Simulation summary

TbCuS2 in P21/c (for T = 300 K) was studied in r²SCAN, where its third-order force as a percentage of the second-order force for classical thermal displacements equals 20, its four-phonon percentage of the total scattering rate of heat-carrying phonons equals 16 and its off-diagonal contribution to lattice thermal conductivity in percent equals 12.
SiS2 in P21/c (at 300 K) was studied in r²SCAN+rVV10, where its third-order force as a percentage of the second-order force for classical thermal displacements equals 15, its four-phonon percentage of the total scattering rate of heat-carrying phonons equals 10 and its off-diagonal contribution to lattice thermal conductivity in percent equals 2.
Ba2ZrSe2S2 in I4/mmm (at 300 K) was studied in r²SCAN+rVV10, where its third-order force as a percentage of the second-order force for classical thermal displacements equals 18, its four-phonon percentage of the total scattering rate of heat-carrying phonons equals 18 and its off-diagonal contribution to lattice thermal conductivity in percent equals 11.
Within r²SCAN+rVV10, Cr2SeS3 in P3m1 (for T = 600 K) is found to have a third-order force as a percentage of the second-order force for classical thermal displacements of 20, a four-phonon percentage of the total scattering rate of heat-carrying phonons of 6 and an off-diagonal contribution to lattice thermal conductivity in percent of 0.00.
Within r²SCAN+rVV10, copper metagermanate in C2/m (for T = 600 K) is found to have a third-order force as a percentage of the second-order force for classical thermal displacements of 23, a four-phonon percentage of the total scattering rate of heat-carrying phonons of 12 and an off-diagonal contribution to lattice thermal conductivity in percent of 6.
LaCu3S3 in P-31m (for T = 300 K) was studied in r²SCAN, where its third-order force as a percentage of the second-order force for classical thermal displacements equals 23, its four-phonon percentage of the total scattering rate of heat-carrying phonons equals 28 and its off-diagonal contribution to lattice thermal conductivity in percent equals 14.
LaBiSe3 in P21/m (for T = 300 K) was studied in r²SCAN+rVV10, where its third-order force as a percentage of the second-order force for classical thermal displacements equals 20, its four-phonon percentage of the total scattering rate of heat-carrying phonons equals 6 and its off-diagonal contribution to lattice thermal conductivity in percent equals 14.
rock-salt MgS in Fm-3m (at 300 K) was studied in r²SCAN, where its third-order force as a percentage of the second-order force for classical thermal displacements equals 19, its four-phonon percentage of the total scattering rate of heat-carrying phonons equals 21 and its off-diagonal contribution to lattice thermal conductivity in percent equals 1.
Within r²SCAN+rVV10, Ho2MgSe4 in Fd-3m (at 300 K) is found to have a third-order force as a percentage of the second-order force for classical thermal displacements of 20, a four-phonon percentage of the total scattering rate of heat-carrying phonons of 10 and an off-diagonal contribution to lattice thermal conductivity in percent of 4.
Within r²SCAN, AlIrF6 in R-3 (for T = 300 K) is found to have a third-order force as a percentage of the second-order force for classical thermal displacements of 16, a four-phonon percentage of the total scattering rate of heat-carrying phonons of 6 and an off-diagonal contribution to lattice thermal conductivity in percent of 2.
ZrTiS6 in Pm (at 600 K) was studied in r²SCAN+rVV10, where its third-order force as a percentage of the second-order force for classical thermal displacements equals 23, its four-phonon percentage of the total scattering rate of heat-carrying phonons equals 21 and its off-diagonal contribution to lattice thermal conductivity in percent equals 8.
half-Heusler NbCoSn (for T = 300 K) was studied in r²SCAN, where its third-order force as a percentage of the second-order force for classical thermal displacements equals 12, its four-phonon percentage of the total scattering rate of heat-carrying phonons equals 3 and its off-diagonal contribution to lattice thermal conductivity in percent equals 1.
Within r²SCAN, Sr2CaRhO6 in P21/c (for T = 300 K) is found to have a third-order force as a percentage of the second-order force for classical thermal displacements of 17, a four-phonon percentage of the total scattering rate of heat-carrying phonons of 8 and an off-diagonal contribution to lattice thermal conductivity in percent of 15.
ScWMoO6 in P-31c (for T = 300 K) was studied in r²SCAN+U, where its third-order force as a percentage of the second-order force for classical thermal displacements equals 14, its four-phonon percentage of the total scattering rate of heat-carrying phonons equals 3 and its off-diagonal contribution to lattice thermal conductivity in percent equals 4.
Within r²SCAN, Y2O2(O2) in C2/m (for T = 600 K) is found to have a third-order force as a percentage of the second-order force for classical thermal displacements of 25, a four-phonon percentage of the total scattering rate of heat-carrying phonons of 7 and an off-diagonal contribution to lattice thermal conductivity in percent of 4.
Within r²SCAN, Yb2CuGe4O12 in P-1 (at 300 K) is found to have a third-order force as a percentage of the second-order force for classical thermal displacements of 15, a four-phonon percentage of the total scattering rate of heat-carrying phonons of 12 and an off-diagonal contribution to lattice thermal conductivity in percent of 8.